Calculated properties

When SbTeI (phase not stated) is measured, the optical gap is 1.25 eV (along c, light polarised E parallel to c).
Task: estimate the HSE06 result for antimony telluroiodide in C2/m (structure from r2SCAN with the rVV10 vdW correction).
Answer: calculated E_g 1.19 eV

Task: estimate the r²SCAN+rVV10 result for In2Te2S in R3m.
Answer: average volume per atom 31.1 Å³/atom

Q: What does r2SCAN give for W9Si in P4/mmm?
A: The average volume per atom is 15.5 Å³/atom.

Task: estimate the r2SCAN result for Ba4ZnTiTa2O12 in I41/amd.
Answer: n(Ta 5d) per atom summed over filled states 2.4, tantalum 5d band centre (filled states only, valence band top at zero) -3.66 eV, n(O 2p) per atom summed over filled states 5.1 and oxygen 2p band centre (filled states only, valence band top at zero) -2.30 eV

Q: What does r2SCAN give for MoCr4Ru in F-43m?
A: The plasma energy is 3.78 eV, the rms Fermi velocity ⟨v_F²⟩^(1/2) is 2.76 ×10⁵ m/s and the resistivity–mean free path product (ρλ) is 9.99 ×10⁻¹⁶ Ω m².

Q: What does r2SCAN give for the (110) surface of MnCo2P in Fm-3m?
A: The WF is 4.49 eV.

Q: What does r²SCAN+rVV10 give for UOICl in R3m?
A: The effective density of states in the valence band at 300 K is 1.5e+20 cm⁻³, the ΔE to next VB (same spin) is 0.03 eV and the energy offset to the valence-band maximum of the other spin channel is 0.47 eV.

Q: What does HSE06 give for Fe3CrSn2(PO4)6 in R3?
A: The highest Fe on-site moment magnitude within atom-centered spheres is 4.03 μ_B, the highest Cr on-site moment magnitude within atom-centered spheres is 2.38 μ_B and the highest O on-site moment magnitude within atom-centered spheres is 0.10 μ_B.

Task: estimate the r2SCAN result for CaRh3Ga2 in P6/mmm.
Answer: ratio of absorption cross-section to particle volume for a small sphere suspended in water at wavelengths of 400 to 700 nm 23 μm²/μm³ and ratio of absorption cross-section to particle volume for a small sphere suspended in water at wavelengths of 700 to 1350 nm 4.9 μm²/μm³

Q: What does r2SCAN give for LaAlIrO6 in P-31c?
A: The shear modulus of elasticity is 57.3 GPa, the modulus of elasticity is 153 GPa, the Poisson ratio (ν) is 0.33, the volumetric mass density is 6.53 g/cm3, the K is 149 GPa and the elastic anisotropy (universal index) is 0.91.

Task: estimate the HSE06 + spin-orbit coupling result for an InAsSb (Sb content 56.25%)/InAlSb (In content 37.5%) heterostructure, pseudomorphic on InAs0.25Sb0.75(001) (remark: a layer has next to no gap).
Answer: ΔE_c (second layer relative to the first layer) 1.055 eV, ΔE_v (first layer relative to the second layer) 0.054 eV, calculated band gap E_g of the first layer -0.090 eV and calculated band gap E_g of the second layer 1.019 eV

Q: What does r2SCAN give for MnRuSn4 in I4/mcm?
A: The average partial charge on manganese by Bader partitioning is 0.59 e, the average partial charge on ruthenium by Bader partitioning is -0.87 e and the average partial charge on tin by Bader partitioning is 0.07 e.

Q: What does r2SCAN give for Ti2CoCu in P4/mmm?
A: The product of resistivity and electron mean free path along the least favourable axis is 13.9 ×10⁻¹⁶ Ω m² and the degree of spin polarization of the current is 75 %.

Task: estimate the HSE06 result for the Na interstitial (Na_{i}) in melt-quenched amorphous Al25Si12.5O62.5 (site-averaged) (remark: this method failed its lab check; a learned potential made the glass; HSE06 spreads holes too much in silica; the carrier often lies away from the defect).
Answer: (+1/0) charge transition level above the VBM 5.29 eV and (+1/0) charge transition level below the CBM 0.45 eV

Q: What does HSE06 give for Cu9Cd3SnSb3S13 in R3c?
A: The calculated E_g is 2.07 eV.

Task: estimate the HSE06 result for Sr2ZnAs2 in Cmc2_1.
Answer: calculated E_g 1.18 eV